DFT results

## Fe55Al20B25 metallic glass
r2SCAN meta-GGA results
remark: a learned potential made the glass; this method failed its lab check
vibrational thermal conductivity at 300 K: 0.83 W/(m K)

## Fe77W8B15 metallic glass
r2SCAN meta-GGA results
remark: a learned potential made the glass; this method failed its lab check
vibrational thermal conductivity at 300 K: 0.78 W/(m K)

## Fe73Ta12B15 metallic glass
r2SCAN meta-GGA results
remark: a learned potential made the glass; this method failed its lab check
vibrational thermal conductivity at 300 K: 0.71 W/(m K)

## Fe56Sc13B31 metallic glass
r2SCAN meta-GGA results
remark: a learned potential made the glass; this method failed its lab check
vibrational thermal conductivity at 300 K: 0.79 W/(m K)

## amorphous Fe56B26Cr18
r2SCAN meta-GGA results
remark: a learned potential made the glass; this method failed its lab check
vibrational thermal conductivity at 300 K: 0.86 W/(m K)

## Fe70Cr9P21 metallic glass
r2SCAN meta-GGA results
remark: a learned potential made the glass; this method failed its lab check
vibrational thermal conductivity at 300 K: 0.84 W/(m K)